Computed values

Sr-hardystonite (strontium zinc silicate), P at the Si position (P_Si), growth conditions most conducive to defect formation | r2SCAN with HSE06 band edges | formation energy with the Fermi level at midgap -0.01 eV
magnesium orthotellurate (#148), N at the O position (N_O), 18f site at (0.03, 0.19, 0.88), most favorable growth conditions for the defect | r2SCAN with HSE06 band edges | formation energy with the Fermi level at midgap 4.41 eV
praseodymium oxybromide (#129), interstitial H atom (Hᵢ), growth conditions most conducive to defect formation | r2SCAN+rVV10 with HSE06 band edges | formation energy with the Fermi level at midgap 1.60 eV
Zr2ON2 (P1), O vacancy, site 1a at 0.52 0.06 0.84, in the growth that favours it most | r2SCAN with HSE06 band edges (remark: further charges may be stable) | formation energy with the Fermi level at midgap 1.40 eV
digallium pentatelluride (#9), Te vacancy (V_Te), Wyckoff site 4a, (x, y, z) = (0.0, 0.24, 0.73), atomic chemical potentials minimizing the defect formation energy | r2SCAN+rVV10 with HSE06 band edges (remark: further charges may be stable) | formation energy with the Fermi level at midgap 1.14 eV
TaBi₃O₇ (#2), F at the O position (F_O), 2i site at (0.47, 0.38, 0.69), under the growth conditions most favorable for the defect | r2SCAN with HSE06 band edges (remark: further charges may be stable) | formation energy with the Fermi level at midgap 0.07 eV
CaGe₄O₉ (#5), Ca vacancy (V_Ca), growth conditions most conducive to defect formation | r2SCAN with HSE06 band edges | formation energy with the Fermi level at midgap 2.95 eV
GeSi3 (P-4m2), interstitial H, in the growth that favours it most | r2SCAN with HSE06 band edges | formation energy with the Fermi level at midgap 2.08 eV
Ag₄P₂S₇ (#15), N at the S position (N_S), 4e (0, -0.0, 0.25), under optimal growth conditions for forming this defect | r2SCAN with HSE06 band edges | formation energy with the Fermi level at midgap 0.53 eV
ordered AgGa₀.₅Al₀.₅Te₂ (#82), Te vacancy (V_Te), growth conditions most conducive to defect formation | r2SCAN+rVV10 with HSE06 band edges | formation energy with the Fermi level at midgap 2.17 eV
beta-tellurium dioxide (#61), N at the O position (N_O), 8c site at fractional coordinates (0.14, 0.17, 0.97), growth optimized for forming this defect | r2SCAN+rVV10 with HSE06 band edges | formation energy with the Fermi level at midgap 3.03 eV
ordered Sr₀.₅Ca₀.₅P (#189), P vacancy (V_P), 4h (1/3, 2/3, z) site with z = 0.31, growth conditions minimizing the defect formation energy | r2SCAN+rVV10 with HSE06 band edges | formation energy with the Fermi level at midgap 1.04 eV